crystal  space group  system  theory  remark  result
Pt2Zn4InSi  P-6m2  at the lattice parameters of Pt2Zn4AlSi  TASK  -  density of states within about 0.2 eV of the Fermi level 0.135 states/eV per atom
BaAl2As2  P2_1/c  -  r2SCAN with spin–orbit coupling  The undoped crystal's own electrons and holes change the coefficient by 10 μV/K or more up to 10¹⁸ per cm³ at 900 K, and the second set's often at heavier doping and lower temperature too. Those values hang on the gap, and on giving electrons and holes the same relaxation time. r2SCAN usually makes a gap too narrow. HSE06 gives these bands a gap of 1.51 eV  undoped conductivity over relaxation time (best conducting, 600 K) 5.2e-05 ×10¹⁸ per Ω m s; undoped conductivity over relaxation time (best conducting, 900 K) 0.0053 ×10¹⁸ per Ω m s; undoped conductivity over relaxation time (second, 600 K) 3.5e-05 ×10¹⁸ per Ω m s; undoped conductivity over relaxation time (second, 900 K) 0.0040 ×10¹⁸ per Ω m s; undoped conductivity over relaxation time (third, 600 K) 2.5e-05 ×10¹⁸ per Ω m s; undoped conductivity over relaxation time (third, 900 K) 0.0030 ×10¹⁸ per Ω m s
NiGaIO6  P-31c  -  DFT (r2SCAN)  -  volume 10.6 Å³/atom
Mn4PuS8  R-3m  -  hybrid DFT (HSE06)  -  calculated gap of one spin 2.48 eV
BeAg2TiS4  I-42m  -2% uniaxial strain along [100]  DFT (r2SCAN)  -  lowest optical phonon at the zone centre (negative if imaginary) 47.69 cm⁻¹
Rb3RhO4  I4/mmm  -2% uniaxial strain along [100]  DFT (r2SCAN)  -  lattice constant c 7.361 Å; density 4.508 g/cm³; mean distance to the nearest neighbour 2.240 Å; shortest distance from O to its first shell of neighbours 1.852 Å; longest distance from O to its first shell of neighbours 1.852 Å; mean transverse strain 0.687 %
Eu2SI2  R-3m  -  r2SCAN+rVV10  -  electrons per atom (filled shells, Eu 5d) 1.4; electrons per atom (filled shells, Eu 4f) 6.9; band centre from the valence band top (filled shells, Eu 4f) -0.24 eV; electrons per atom (filled shells, S 3p) 4.7; band centre from the valence band top (filled shells, S 3p) -4.05 eV; electrons per atom (filled shells, I 5p) 5.2
HgGeTe  P3m1  -  r2SCAN+rVV10  -  volume 27.0 Å³/atom
C14H24Cl2N4O10  P-1  -  r2SCAN+rVV10  -  field gradient Vzz (Cl) 0.55 ×10²¹ V/m²; field gradient's asymmetry (Cl) 0.66; quadrupole coupling size (Cl) 1.09 MHz; highest NQR line (Cl) 0.583 MHz
PtCoCu6  P4/mmm  +1.6% biaxial strain in the (001) plane  DFT-PBEsol  -  density of states within about 0.2 eV of the Fermi level 0.775 states/eV per atom; spin polarisation near the Fermi level -57.34 %; largest spin moment on one atom 1.416 μB; energy relative to the unstrained cell 2.077 meV/atom; mean in-plane stress, positive in tension 1.782 GPa
SmAl4C3N  P21/m  -  DFT (r2SCAN)  -  density 4.64 g/cm³; energy above competing phases 45 meV/atom
Ta2PtSn3  P-3m1  -  DFT (r2SCAN)  -  volume 23.4 Å³/atom
Sr2Ag9In3  Cmcm  -  DFT (r2SCAN)  -  states at the Fermi level 0.32 per eV per atom
LaTiOSe2  C2/m  -  r2SCAN shifted to the HSE06 gap  -  refractive index at long wavelengths 2.87; electronic permittivity 8.24; refractive index at 589 nm 3.02; birefringence at long wavelengths 0.318; birefringence at 589 nm 0.649; onset of direct absorption at 1 per μm 1.65 eV
ZnCrVO4  Imma  -  hybrid DFT (HSE06)  -  sizes of the largest moments within atomic spheres (Cr) 2.46 μB; sizes of the largest moments within atomic spheres (V) 1.53 μB
La2Te2S  Cmc2_1  holes  HSE06 with spin–orbit coupling  -  Seebeck coefficient at 600 K (doping 1e+18 per cm³) 650 μV/K; Seebeck coefficient at 600 K (doping 1e+19 per cm³) 452 μV/K; Seebeck coefficient at 600 K (doping 1e+20 per cm³) 261 μV/K; Seebeck coefficient at 600 K (doping 1e+21 per cm³) 98 μV/K
Li4Cu5O10  C2/m  -  DFT (r2SCAN)  -  calculated band gap 0.30 eV
HgC4N3H5Cl2(011)  P2_1/m  terminated by a half layer of Hg, with H beneath  r2SCAN+rVV10  -  surface energy 0.20 J/m2
V3O5F3  Cc  -  r2SCAN+U  -  mean Bader basin volume (V) 6.8 Å³; mean Bader basin volume (O) 12.9 Å³; mean Bader basin volume (F) 12.7 Å³
Ba2Sb2Te  I4/mmm  -  r2SCAN+rVV10  -  volume 36.4 Å³/atom
B20 RhSi  P213  -  r2SCAN with spin–orbit coupling  The undoped crystal's own electrons and holes change the coefficient by 10 μV/K or more up to 10²¹ per cm³ at 300 K, up to 10²¹ at 600 K and up to 10²¹ at 900 K, and the second set's often at heavier doping and lower temperature too. Those values hang on the overlap, and on giving electrons and holes the same relaxation time. HSE06 gives these bands no gap  undoped conductivity over relaxation time (300 K) 42 ×10¹⁸ per Ω m s; undoped conductivity over relaxation time (600 K) 47 ×10¹⁸ per Ω m s; undoped conductivity over relaxation time (900 K) 54 ×10¹⁸ per Ω m s
BaIr2Si2  P21/c  dilute Ga solute  DFT (r2SCAN)  it replaces Si  heat of solution at saturation 0.00 eV; change of volume 4.0 Å³ per solute atom
Ti2TeSe6  C2/m  isolated sheet, 1 monolayer  r2SCAN+D3(BJ)+SOC  -  calculated band gap 0.31 eV
La3Te4  I-43d  -2% axial strain in the [110] direction  optB88-vdW  -  density of states within about 0.4 eV of the Fermi level 0.851 states/eV per atom